Computed values

formula & symmetry & method & result \\
\hline
In2Ga2AsP3 & Pmm2, No. 25 & PET-OMat-S (machine-learned potential) & cell volume V (8 atoms) 194.4 Å³ \\
Na2HfI6 & R-3, No. 148 & HSE06+D3 & cell volume V (hexagonal axes, 27 atoms) 1059 Å³ \\
LaYCu2Ge2 & P-3m1 & vdW-DF2 & cell volume V (Z = 1) 134.3 Å³; volume per atom 22.38 Å³ \\
TiPt3 & Pmmn, No. 59 & PBEsol & cell volume V (Z = 2) 118.9 Å³; volume per atom 14.87 Å³ \\
NaBaP & P-62m, No. 189 & r2SCAN+D3(BJ)-ATM & cell volume V 251.8 Å³; number of atoms in the cell 9; volume per atom 27.97 Å³ \\
Ga7AlN4P4 & P3m1, No. 156 & PET-OMat-S (machine-learned potential) & cell volume V (16 atoms) 254.4 Å³ \\
sodium metathioantimonite (NaSbS2) & P1, No. 1 & r2SCAN & cell volume V (24 atoms) 595.9 Å³ \\
Hg4SnSe2Te3 & R3m & PET-OMAD-S (machine-learned potential) & cell volume V (hexagonal axes) 776.0 Å³; number of formula units Z 3 \\
HfAuIn & P-62m, No. 189 & r2SCAN & cell volume V 181.9 Å³; number of atoms in the cell 9; volume per atom 20.21 Å³ \\
TiPtAu7 & Imm2, No. 44 & EAM (force field) & cell volume V 305.6 Å³; number of formula units Z 2 \\
MoWS4 & Cm, No. 8 & GFN1-xTB (tight binding) & cell volume V (12 atoms) 206.1 Å³ \\
MgAlCrS4 & Pnma & r2SCAN+rVV10 & cell volume V (Z = 4) 530.9 Å³; volume per atom 18.96 Å³ \\